First-principles data

[r2SCAN] BaCaSn2 (No. 63): field gradient Vzz (Ba) = 10.2 ×10²¹ V/m², field gradient's asymmetry (Ba) = 0.03, quadrupole coupling size (Ba) = 58.1 MHz, highest NQR line (Ba) = 29.0 MHz, field gradient Vzz (Ca) = -0.90 ×10²¹ V/m², field gradient's asymmetry (Ca) = 0.34
[r2SCAN] CsCuZnF6 (P312): energy above hull = 38 meV/atom, cohesive energy = 3.59 eV/atom, density = 3.99 g/cm³
[r2SCAN] Li8Ag5(110) surface (No. 217): surface energy = 0.68 J/m²
[r2SCAN] C40 VGe2 (P6422): wavelength (dip in reflectance) = 430 nm, reflectance (dip in reflectance) = 48 %